First-principles data

Ca2Au3Ga2(041) surface [Cmcm]
functional: r²SCAN
work function: 3.29 eV

V4W3 [I4/mmm], (102) surface
functional: r²SCAN
work function: 3.94 eV